| formula | symmetry | measured | theory | result |
|---|---|---|---|---|
| PaSb2 | P4/nmm | - | DFT (r2SCAN) | theoretical density 9.51 g/cm³; decomposition energy (negative if stable) -119 meV atom⁻¹; cohesive energy E_c 4.45 eV/atom; DOS at E_F 0.86 per eV per atom |
| monoclinic KAsSe2 | No. 9 | - | r2SCAN+rVV10 | theoretical density 3.73 g/cm³; decomposition energy (negative if stable) -16 meV atom⁻¹; cohesive energy E_c 3.06 eV/atom |
| rhombohedral Zn2Fe3MoO8 | No. 166 | - | r2SCAN+U | theoretical density 5.59 g/cm³; decomposition energy (negative if stable) 2 meV atom⁻¹ |
| tetragonal BaRh2P4 | No. 139 | - | DFT (r2SCAN) | theoretical density 5.85 g/cm³; decomposition energy (negative if stable) 52 meV atom⁻¹; cohesive energy E_c 4.66 eV/atom; DOS at E_F 0.45 per eV per atom |
| cubic Li9Al4As7 | No. 216 | - | DFT (r2SCAN) | theoretical density 2.87 g/cm³; decomposition energy (negative if stable) 137 meV atom⁻¹; cohesive energy E_c 3.05 eV/atom |
| monoclinic Sr3LaP3 | No. 9 | - | DFT (r2SCAN) | theoretical density 4.19 g/cm³; decomposition energy (negative if stable) 6 meV atom⁻¹; cohesive energy E_c 4.23 eV/atom |
| tetragonal PaFe2Si2 | No. 139 | - | DFT (PBE) | theoretical density 8.95 g/cm³; decomposition energy (negative if stable) -78 meV atom⁻¹; cohesive energy E_c 5.87 eV/atom; DOS at E_F 0.69 per eV per atom |
| monoclinic IrAlSi | No. 11 | - | DFT (r2SCAN) | theoretical density 8.12 g/cm³; cohesive energy E_c 5.73 eV/atom; DOS at E_F 0.05 per eV per atom |
| LiMnNiSi | F-43m | - | DFT (r2SCAN) | theoretical density 5.25 g/cm³; decomposition energy (negative if stable) 86 meV atom⁻¹; cohesive energy E_c 3.86 eV/atom; DOS at E_F 0.24 per eV per atom |
| tetragonal LuIn7 | No. 123 | - | DFT (r2SCAN) | theoretical density 8.08 g/cm³; cohesive energy E_c 2.81 eV/atom; DOS at E_F 0.48 per eV per atom |
| orthorhombic GaRuO4 | No. 65 | - | DFT (r2SCAN) | theoretical density 6.24 g/cm³; decomposition energy (negative if stable) 20 meV atom⁻¹; cohesive energy E_c 4.87 eV/atom; DOS at E_F 0.11 per eV per atom |
| tetragonal RbHgF3 | No. 140 | - | DFT (r2SCAN) | theoretical density 6.25 g/cm³; decomposition energy (negative if stable) -17 meV atom⁻¹; cohesive energy E_c 2.94 eV/atom |
| monoclinic Sr3Co2O6 | No. 12 | - | r2SCAN+U | theoretical density 5.29 g/cm³ |
| monoclinic CsNaV2O6 | No. 15 | - | DFT (r2SCAN) | theoretical density 3.51 g/cm³; decomposition energy (negative if stable) 10 meV atom⁻¹; cohesive energy E_c 5.33 eV/atom |
| orthorhombic perovskite CsEuBr3 | Pnma | - | DFT (r2SCAN) | theoretical density 4.31 g/cm³; decomposition energy (negative if stable) -10 meV atom⁻¹; cohesive energy E_c 3.61 eV/atom |
| rhombohedral rubidium hexafluoroantimonate | No. 148 | - | DFT (r2SCAN) | theoretical density 4.14 g/cm³; decomposition energy (negative if stable) -272 meV atom⁻¹; cohesive energy E_c 3.86 eV/atom |
| rhombohedral Sr3Ho4O9 | No. 146 | - | DFT (r2SCAN) | theoretical density 6.97 g/cm³; decomposition energy (negative if stable) 59 meV atom⁻¹ |
| AgBI4 | Cc | - | r2SCAN+rVV10 | theoretical density 4.95 g/cm³; cohesive energy E_c 2.65 eV/atom |
| NiAs-type chromium(II) selenide | No. 194 | density = 6.1 g/cm³ | DFT (r2SCAN) | theoretical density 5.65 g/cm³; cohesive energy E_c 3.69 eV/atom; DOS at E_F 0.317 per eV per atom |
| Nb2Ir5Pd | P4/mmm | - | DFT (r2SCAN) | theoretical density 17.48 g/cm³; decomposition energy (negative if stable) 44 meV atom⁻¹; cohesive energy E_c 7.17 eV/atom; DOS at E_F 0.38 per eV per atom |
| rhombohedral Ba3NiO4 | No. 167 | - | r2SCAN+U | theoretical density 6.02 g/cm³ |
| chalcopyrite BeCN2 | I-42d | - | DFT (r2SCAN) | theoretical density 3.34 g/cm³; decomposition energy (negative if stable) 130 meV atom⁻¹; cohesive energy E_c 5.71 eV/atom |
| monoclinic MgH2P2O5 | No. 5 | - | DFT (PBE) | theoretical density 1.12 g/cm³; cohesive energy E_c 4.69 eV/atom |
| cubic K3NbSe4 | No. 217 | - | DFT (r2SCAN) | theoretical density 3.36 g/cm³; cohesive energy E_c 3.69 eV/atom |